Calculated properties

With RPBE, we obtain for rock-salt InN (Fm-3m) a unit cell volume (Z = 4) of 108.7 Å³ and a volume per atom of 13.59 Å³.